{"formula": "cubic CaSe(100) covered by c-BN(100)", "xc": "r2SCAN+rVV10", "W_sep [J/m²]": 0.61, "shortest interatomic distance across the interface [Å]": 2.22, "interface dipole potential [eV]": 1.11}
{"formula": "monoclinic ZrO2(110) covered by fcc Au(100)", "xc": "r2SCAN+rVV10", "remark": "this method failed a lab check: work of separation", "W_sep [J/m²]": 0.984}
{"formula": "TiO2(112) [I41/amd] covered by tetragonal TiAl3(001)", "xc": "r2SCAN+rVV10", "remark": "this method failed a lab check: work of separation", "W_sep [J/m²]": 2.10}
{"formula": "cubic PoO2(111) covered by α-Mg3Sb2(0001)", "xc": "r2SCAN+rVV10", "W_sep [J/m²]": 1.43, "shortest interatomic distance across the interface [Å]": 1.91, "interface dipole potential [eV]": -2.07}
{"formula": "LaOBr(001)/Cu(001) interface", "xc": "r2SCAN+rVV10", "remark": "this method failed a lab check: a work of adhesion's change between two substrates", "W_sep [J/m²]": 0.440, "W_adh (upper limit 2 × metal surface energy) [J/m²]": 0.437, "wetting angle [deg]": 142}
{"formula": "Pm-3m NiAl(110) on P63/mmc Hf(0001), fit 4", "xc": "r2SCAN+rVV10", "W_sep [J/m²]": 3.85, "shortest interatomic distance across the interface [Å]": 2.50, "work function of the film minus that of the substrate [eV]": 0.306}
{"formula": "rock-salt TbTe(100) covered by hexagonal Mg(0001)", "xc": "r2SCAN+rVV10", "W_sep [J/m²]": 0.677, "shortest interatomic distance across the interface [Å]": 3.01, "work function of the film minus that of the substrate [eV]": 0.556}
{"formula": "Y-terminated YB2(0001)/TiN(001) interface", "xc": "r2SCAN+rVV10", "remark": "this method failed its lab check", "W_sep [J/m²]": 2.18, "W_adh (upper limit 2 × metal surface energy) [J/m²]": 2.18}
{"formula": "Cr(110) on Mo2C(101) (ζ-Fe2N structure)", "xc": "r2SCAN+rVV10", "W_sep [J/m²]": 4.18, "W_adh (upper limit 2 × metal surface energy) [J/m²]": 4.18, "wetting angle [deg]": 70.5, "equilibrium interfacial distance d0 [Å]": 1.51}
{"formula": "tetragonal BaTe2(101) covered by orthorhombic Ag3Sn(100)", "xc": "r2SCAN+rVV10", "remark": "this method failed a lab check: work of separation", "W_sep [J/m²]": 0.976}
{"formula": "chalcopyrite CaGeN2(110) covered by tetragonal VNi3(101)", "xc": "r2SCAN+rVV10", "remark": "this method failed a lab check: work of separation", "W_sep [J/m²]": 3.58}
{"formula": "tetragonal LaCuOS(102) covered by cubic Ir(100)", "xc": "r2SCAN+rVV10", "remark": "this method failed a lab check: work of separation", "W_sep [J/m²]": 2.30}